Computed values

Formula & Symmetry & Functional & Remark & Result \\
\hline
V5CrMn6 & Immm & DFT (r2SCAN) & - & energy above the ground-state hull 0.0 meV atom⁻¹; atomisation energy per atom 4.05 eV atom⁻¹; total DOS at the Fermi energy 0.48 per eV per atom; Sommerfeld constant without mass enhancement 13.6 mJ/(mol K²); density 6.54 g/cm3 \\
Mn$_{3}$O$_{5}$(OH) & Pnma & harmonic phonons (r2SCAN, with PBEsol+U's Born charges) & - & r2SCAN ratio of the top to the bottom of the first phonon gap (1 if gapless) 4.54; DFT-r2SCAN zero point energy 100.7 meV atom⁻¹; DFT (r2SCAN) vibrational entropy at T = 298 K 134 J/(mol K); harmonic vibrational heat capacity at 298 K calculated with r2SCAN 167 J/(mol K); volumetric lattice heat capacity C$_{V}$/V at 298 K from r2SCAN harmonic phonons 2.949 MJ/(m³·K) \\
half-Heusler TiPdSn & - & PET-OMAD-S (machine-learned potential) & - & lowest Γ-point phonon frequency excluding acoustic modes (imaginary reported as negative) 195.1 cm-1; mean linear expansion coefficient α at room temperature 9.604 ×10⁻⁶ K⁻¹; Grüneisen parameter at room temperature 1.822; heat capacity C$_{p}$ at room temperature 71.61 J/(mol K); third-law entropy at 298.15 K 99.60 J/(mol K) \\
half-Heusler ScNiSb & - & DFT (r2SCAN) & - & mean linear expansion coefficient α at room temperature 9.864 ×10⁻⁶ K⁻¹; Grüneisen parameter at room temperature 1.615; heat capacity C$_{p}$ at room temperature 70.80 J/(mol K); third-law entropy at 298.15 K 90.33 J/(mol K) \\
WTeSe & C2/m & r2SCAN+rVV10 & - & energy above the ground-state hull 16 meV atom⁻¹; atomisation energy per atom 4.88 eV atom⁻¹; total DOS at the Fermi energy 0.23 per eV per atom; Sommerfeld constant without mass enhancement 1.62 mJ/(mol K²); density 9.03 g/cm3; SOC-corrected formation energy -0.330 eV atom⁻¹ \\
InRu$_{2}$Al$_{3}$ & P4/mmm & PBEsol+DMFT & - & Sommerfeld constant 4.548 mJ/(mol K²) \\
Ca$_{3}$IrAl$_{3}$Si$_{2}$ & P-62m & DFT (r2SCAN) & - & energy above the ground-state hull 90 meV atom⁻¹; atomisation energy per atom 4.33 eV atom⁻¹; total DOS at the Fermi energy 0.70 per eV per atom; Sommerfeld constant without mass enhancement 14.76 mJ/(mol K²); density 4.19 g/cm3; SOC-corrected formation energy -0.611 eV atom⁻¹ \\
a-Ge$_{18}$Te$_{34}$Se$_{48}$ (at.%) & - & r2SCAN+rVV10 & a learned potential made the glass & S$_{vib}$(300 K) 5.35 k_B per atom; ZPE 23.8 meV atom⁻¹ \\